- B<sub>2</sub>NAs in P-4m2, no. 115, [110] axis strained uniaxially by +1.5%: r2SCAN meta-GGA average lateral strain -0.271 %